DFT results

Crystal & Symmetry & Functional & Result \\
\hline
ThCr2Si2-type BaRu2As2 & I4/mmm & PET-OMat-S (machine-learned potential) & cell volume (Z = 2) 219.9 Å³; volume per atom 21.99 Å³ \\
rhombohedral Ga7NP3As3 & R3m, rhombohedral & SevenNet-0 (machine-learned potential) & cell volume (hexagonal axes, Z = 3) 870.1 Å³ \\
triclinic BaCdSn2Se6 & P1, triclinic & r2SCAN+rVV10 & cell volume (10 atoms) 299.7 Å³ \\
rhombohedral CaSn2N2 & R-3m, rhombohedral & r2SCAN+D3(BJ) & cell volume (hexagonal axes, 15 atoms) 272.0 Å³ \\